Compound  Symmetry  System  Theory  Result
Zn3MgSTe2Se  Pmm2  -  PET-OMAD-S (machine-learned potential)  bulk elastic modulus 52 GPa
tetragonal TiPbO3  P4mm  Ru_{Pb} defect, 1 of 8 replaced  WC  cell spin magnetic moment 2 μB; largest single-site spin moment (m_max) 1.196 μB
AlTi2C MAX phase  -  -  r2SCAN  Ti-projected mean phonon frequency 288 cm^-1; Al-projected mean phonon frequency 225 cm^-1; C-projected mean phonon frequency 609 cm^-1
ThB4O8  C2/c  at a temperature of 300 K  r2SCAN  upper cut-off frequency enclosing 50% of the integrated spectral thermal conductivity κ(ω) 81 cm^-1; upper cut-off frequency enclosing 90% of the integrated spectral thermal conductivity κ(ω) 414 cm^-1
cubic MnRb2F6  -  -  r²SCAN+U  magnetic moment per atom 0.33 μB/atom
GaScMgO4  Imma  V_{Ga} defect, at the chemical potential limit most favorable to the defect  r²SCAN with HSE06 band edges  formation energy ΔE_f with the Fermi level at the center of the bandgap 4.49 eV
PtPd6Li  Fm-3m  -  r2SCAN  magnitude of the Pd spin magnetic moment with spin-orbit coupling 0.16 μB; magnitude of the Pt spin magnetic moment with spin-orbit coupling 0.11 μB; total m_s (with SOC) 1.02 μB per formula unit
ScY3O6  R-3  -  r2SCAN  ε_elec from r2SCAN 3.86
BeCd2O3  Cmc21  at a temperature of 600 K  r2SCAN  phonon frequency at 50% of cumulative κ_lat (grain size 100 nm) 56 cm^-1; phonon frequency at 90% of cumulative κ_lat (grain size 100 nm) 387 cm^-1
InKO  C2/m  O 1s core level, reference: IrO2, in space group 136  r2SCAN  VBM-referenced binding energy (BE) 529.32 eV; core-level shift -0.68 eV; initial-state CLS -1.45 eV; final-state relaxation component of ΔBE 0.77 eV
SnZnCu2SSe3  P1  Br_{S} defect, 1 of 4 replaced  r2SCAN  a 5.673 Å; lattice parameter b 5.670 Å; unit cell dimension c 6.964 Å; ⟨d⟩ from the doped site to its 4 NNs 2.710 Å; ΔV/V (per-atom volumes) 2.637 %
RuKO3  Pm-3m  -  MACE-MPA-0 (machine-learned potential)  volume per atom 12.3 Å³ per atom